DFT results

When BiSb [P2/m, monoclinic] is calculated with r²SCAN+rVV10, the average volume of bismuth atoms by Bader partitioning is 33.1 Å^3 and the average volume of antimony atoms by Bader partitioning is 33.8 Å^3.

We ran DFT (r2SCAN) on Ag5BiF8 [I-4] and found that its average volume of silver atoms by Bader partitioning is 17.2 Å^3, its average volume of bismuth atoms by Bader partitioning is 15.1 Å^3 and its average volume of fluorine atoms by Bader partitioning is 11.9 Å^3.

When Ba2VO4Cl [Pbcm, orthorhombic] is calculated with DFT (r2SCAN), the average volume of barium atoms by Bader partitioning is 25.1 Å^3, the average volume of vanadium atoms by Bader partitioning is 7.5 Å^3, the average volume of oxygen atoms by Bader partitioning is 17.2 Å^3 and the average volume of chlorine atoms by Bader partitioning is 35.3 Å^3.

We ran r²SCAN+rVV10 on Sb16Te3 [R-3m, rhombohedral] and found that its average volume of antimony atoms by Bader partitioning is 30.3 Å^3 and its average volume of tellurium atoms by Bader partitioning is 35.5 Å^3.

We ran DFT (r2SCAN) on Ti3Zn2Al [P4/mmm, tetragonal] and found that its average volume of titanium atoms by Bader partitioning is 12.4 Å^3, its average volume of zinc atoms by Bader partitioning is 18.5 Å^3 and its average volume of aluminum atoms by Bader partitioning is 19.6 Å^3.

When CrRu2Ir [P4/mmm] is calculated with DFT (r2SCAN), the average volume of chromium atoms by Bader partitioning is 9.3 Å^3, the average volume of ruthenium atoms by Bader partitioning is 14.2 Å^3 and the average volume of iridium atoms by Bader partitioning is 16.8 Å^3.

We ran DFT (r2SCAN) on Cu3Ir3S8 [R-3m, rhombohedral] and found that its average volume of copper atoms by Bader partitioning is 12.7 Å^3, its average volume of iridium atoms by Bader partitioning is 15.1 Å^3 and its average volume of sulfur atoms by Bader partitioning is 19.3 Å^3.

When KFeMo2O8 [P-3m1, trigonal] is calculated with r²SCAN+U, the average volume of potassium atoms by Bader partitioning is 19.3 Å^3, the average volume of iron atoms by Bader partitioning is 7.4 Å^3, the average volume of molybdenum atoms by Bader partitioning is 11.3 Å^3 and the average volume of oxygen atoms by Bader partitioning is 17.8 Å^3.

When CoSiF6·6H2O [P-1, triclinic] is calculated with r²SCAN+U+rVV10, the average volume of cobalt atoms by Bader partitioning is 9.2 Å^3, the average volume of hydrogen atoms by Bader partitioning is 1.9 Å^3, the average volume of silicon atoms by Bader partitioning is 2.3 Å^3, the average volume of oxygen atoms by Bader partitioning is 17.3 Å^3 and the average volume of fluorine atoms by Bader partitioning is 14.4 Å^3.

When Eu2SeBr2 [P-3m1, trigonal] is calculated with r²SCAN+rVV10, the average volume of europium atoms by Bader partitioning is 20.9 Å^3, the average volume of selenium atoms by Bader partitioning is 36.9 Å^3 and the average volume of bromine atoms by Bader partitioning is 40.3 Å^3.

We ran DFT (r2SCAN) on BaYNi2P2 [P-3m1, trigonal] and found that its average volume of barium atoms by Bader partitioning is 25.4 Å^3, its average volume of yttrium atoms by Bader partitioning is 14.4 Å^3, its average volume of nickel atoms by Bader partitioning is 15.7 Å^3 and its average volume of phosphorus atoms by Bader partitioning is 22.3 Å^3.

When ZnRhF5 [C2/c, monoclinic] is calculated with DFT (r2SCAN), the average volume of zinc atoms by Bader partitioning is 8.9 Å^3, the average volume of rhodium atoms by Bader partitioning is 12.3 Å^3 and the average volume of fluorine atoms by Bader partitioning is 13.3 Å^3.